Within DFT-r2SCAN, AuCuIn2Sn4 (space group P3m1) is found to have a volume of the unit cell of 197.9 Å³, a number of formula units Z of 1 and a volume per atom of 24.73 Å³.
Sc₅HfN₅ (space group C2/m, No. 12) was studied in DFT-r2SCAN, where its volume of the unit cell equals 275.3 Å³, its number of atoms in the cell equals 22 and its volume per atom equals 12.52 Å³.
K₅AgTe₃ (space group P6̄2m, No. 189) was studied in PET-MAD-S 1.6 (machine-learned potential), where its volume of the unit cell equals 394.3 Å³, its number of atoms in the cell equals 9 and its volume per atom equals 43.81 Å³.
Zr4BN3 (space group Pm-3m) was studied in PET-OMAD-S (machine-learned potential), where its volume of the unit cell (Z = 1) equals 98.55 Å³.
Within DFT-r2SCAN, MgThO₃ (space group R3c, No. 161) is found to have a volume of the unit cell (hexagonal axes, 30 atoms) of 376.8 Å³.
Within r²SCAN+rVV10, Zn₂TcBr₈ (space group C2/m, No. 12) is found to have a volume of the unit cell of 635.6 Å³ and a number of atoms in the cell of 22.
Cd₅Cu₃ (space group I4mm, No. 107) was studied in DFT-r2SCAN, where its volume of the unit cell (Z = 2) equals 273.7 Å³.
Hf3Ru2Pd (space group P4/mmm) was studied in SevenNet-l3i5 (machine-learned potential), where its volume of the unit cell equals 106.1 Å³ and its number of atoms in the cell equals 6.
Sr23SiO24 (space group Cm) was studied in DFT-r2SCAN, where its volume of the unit cell equals 1655 Å³, its number of formula units Z equals 2 and its volume per atom equals 17.24 Å³.
InGaPAs (space group Pmc21) was studied in PET-OMat-S (machine-learned potential), where its volume of the unit cell equals 200.0 Å³ and its number of atoms in the cell equals 8.
Within r²SCAN+rVV10, TmBi2O4I (space group P4/mmm) is found to have a volume of the unit cell (Z = 1) of 143.4 Å³.
Within PET-OMat-S (machine-learned potential), Na₂MgMn₃O₈ (space group R3̄m, No. 166) is found to have a volume of the unit cell (hexagonal axes) of 479.0 Å³ and a number of formula units Z of 3.
Within DFT-r2SCAN, MnPt₅Zn₆ (space group Cmmm, No. 65) is found to have a volume of the unit cell (24 atoms) of 341.0 Å³.
NbReO₆ (space group P2₁, No. 4) was studied in r²SCAN+rVV10, where its volume of the unit cell equals 215.0 Å³ and its number of formula units Z equals 2.
Within MACE-MPA-0 (machine-learned potential), zinc-blende ZnSe is found to have a volume of the unit cell of 189.9 Å³ and a number of formula units Z of 4.
Within HISS, SrMgS₂O₈ (space group R3̄, No. 148) is found to have a volume of the unit cell (hexagonal axes, 36 atoms) of 423.9 Å³.